Calculations on the tin dioxide (100) [P4₂/mnm]/tantalum(V) nitride (001) [Cmcm] heterojunction with r2SCAN+rVV10 with HSE06 band edges yield a valence offset (film less substrate) of -2.94 eV and a conduction offset (film less substrate) of -2.32 eV.